Formula; Symmetry; Functional; Result
tetragonal InNi₂Lu₂; P4/mbm; PBE; "unit-cell volume 188.6 Å³; number of atoms in the cell 10"
wulfenite (lead molybdate); I4₁/a; mBEEF; "unit-cell volume 368.8 Å³; number of atoms in the cell 24"
orthorhombic Na₂H; Ibam; r2SCAN+rVV10; "unit-cell volume 319.0 Å³; number of atoms in the cell 12"
tetragonal TiSnCa₂O₆; P4/mmm; AM05; unit-cell volume (Z = 1) 122.8 Å³
orthorhombic GaAg₂Ca₃; Cmmm; PBEsol; "unit-cell volume 286.8 Å³; number of atoms in the cell 12"
rhombohedral KCmNb₆Cl₁₈; R3; r2SCAN+rVV10; "unit-cell volume (hexagonal axes, 78 atoms) 1897 Å³; volume per atom 24.32 Å³"
monoclinic CuAgRu₆; C2/m; PBEsol; unit-cell volume (16 atoms) 216.3 Å³
monoclinic Ti₃TaNb₄Si₄; C2/m; PET-OMat-S (machine-learned potential); unit-cell volume (Z = 2) 387.2 Å³
Li29Mg2O(CN2)15(NH2); Cm; r2SCAN; unit-cell volume (Z = 2) 1894 Å³
orthorhombic AlGa₃N₂Sb₂; Cmm2; PET-MAD-S 1.6 (machine-learned potential); "unit-cell volume 294.7 Å³; number of formula units Z 2"
2H-copper aluminum oxide; P6₃/mmc; PET-MAD-S 1.6 (machine-learned potential); unit-cell volume (Z = 2) 79.40 Å³
monoclinic Hg₂ZnS₃; Cc; PET-OMat-S (machine-learned potential); "unit-cell volume (24 atoms) 586.9 Å³; volume per atom 24.45 Å³"
tetragonal GeGa₂S₄; I-4m2; PET-OMAD-S (machine-learned potential); unit-cell volume (14 atoms) 258.7 Å³
monoclinic Na₃Fr₂Cl₅; C2/m; HSE06; "unit-cell volume 636.3 Å³; number of formula units Z 2; volume per atom 31.81 Å³"
orthorhombic CuMg₃O₄; Cmmm; r2SCAN; "unit-cell volume 149.8 Å³; number of formula units Z 2"
rhombohedral lutetium scandate; R3m; PBEsol; "unit-cell volume (hexagonal axes) 191.8 Å³; number of atoms in the cell 15"
monoclinic Pb₂LiNa₃O₆; C2/m; r2SCAN; "unit-cell volume 299.0 Å³; number of formula units Z 2"
monoclinic Pt₂ZrSe₄Te₂; Cm; BEEF-vdW; "unit-cell volume 478.7 Å³; number of atoms in the cell 18"
ZnAl2GeN4; Pmn21; r2SCAN; unit-cell volume (16 atoms) 174.2 Å³
rhombohedral gallium(II) sulfide; R-3m; r2SCAN+D4; "unit-cell volume (hexagonal axes) 259.8 Å³; number of formula units Z 6"
cubic Ag₇AsS₆; P2₁3; HSEsol; "unit-cell volume 1124 Å³; number of formula units Z 4; volume per atom 20.07 Å³"
triclinic AgBrF₅; P-1; r2SCAN+rVV10; "unit-cell volume 214.6 Å³; number of atoms in the cell 14"
trigonal PtWSe₄; P-3m1; rev-vdW-DF2; unit-cell volume (Z = 1) 128.5 Å³
tetragonal Ni₆PtW; P4/mmm; EAM (force field); "unit-cell volume 92.40 Å³; number of atoms in the cell 8"
KPtP; P63/mmc; r2SCAN; unit-cell volume (6 atoms) 143.1 Å³
AcFBrI; R3m; rVV10; "unit-cell volume (hexagonal axes) 377.0 Å³; number of formula units Z 3"
monoclinic Al₂Li₂SeS₃; C2; r2SCAN; "unit-cell volume 329.6 Å³; number of formula units Z 2; volume per atom 20.60 Å³"
D019 MoCo3; P63/mmc; EAM (force field); "unit-cell volume 97.70 Å³; number of atoms in the cell 8"
trigonal ZnLiNaTe₂; P3m1; SevenNet-l3i5 (machine-learned potential); "unit-cell volume 135.3 Å³; number of formula units Z 1"
La2Al3I12Br3; C2; r2SCAN; unit-cell volume (40 atoms) 2790 Å³
Ti3Mo3Ge2C; P-62m; r2SCAN; "unit-cell volume (Z = 1) 128.1 Å³; volume per atom 14.23 Å³"
Ta3Cr3Ga2; Pmm2; PBE; unit-cell volume (Z = 1) 121.1 Å³